Computed values

gamma-InSe (R3m) | r2SCAN+rVV10 | volume of the unit cell (hexagonal axes, 12 atoms) 353.2 Å³